Simulation summary

crystal; symmetry; functional; remark; result
tetragonal LaAu₂Zn₂; I4/mmm, tetragonal; HSE06 hybrid DFT; -; "volume of the unit cell 212.5 Å³; number of formula units Z 2"
Co4Fe2PtNi3; P4mm; MACE-MPA-0 (machine-learned potential); doubtful: it relaxed to a cell whose proportions differ from the given one's by over 8%; "cell volume V (10 atoms) 118.1 Å³; volume per atom 11.81 Å³"
zinc blende VN; -; PW91; not the ground state; "volume of the conventional unit cell 88.82 Å³; number of formula units Z 4"
Li4BaCd; Cmcm; r2SCAN meta-GGA; -; "unit cell volume 656.9 Å³; number of formula units Z 4; volume per atom 27.37 Å³"
monoclinic ScInAl₂O₆; Cm, monoclinic; AM05; -; volume of the conventional unit cell (20 atoms) 232.3 Å³
cubic NaIrTl₂H₆; Fm3̄m, cubic; r2SCAN meta-GGA; -; unit cell volume (40 atoms) 534.0 Å³
half-Heusler HoPtBi; -; r2SCAN meta-GGA; -; "volume of the conventional unit cell 296.8 Å³; number of atoms in the cell 12"
cubic LiPtIn₂; Fm3̄m, cubic; r2SCAN meta-GGA; -; "cell volume (Z = 4) 280.2 Å³; volume per atom 17.51 Å³"
Cd6S3Se2Te; R3m; Stillinger-Weber (force field); -; "unit cell volume (hexagonal axes) 977.2 Å³; number of atoms in the cell 36"
trigonal Hf₂VS₅Te; P3m1, trigonal; r2SCAN+rVV10; -; "volume of the unit cell 197.1 Å³; number of formula units Z 1; volume per atom 21.90 Å³"
orthorhombic YBi₃O₄Se₂; Amm2, orthorhombic; mBEEF; -; "unit cell volume 368.4 Å³; number of atoms in the cell 20"
tetragonal Tl₂AgTaTe₄; I4̄2m, tetragonal; r2SCAN+rVV10; -; "unit cell volume (Z = 2) 505.9 Å³; volume per atom 31.62 Å³"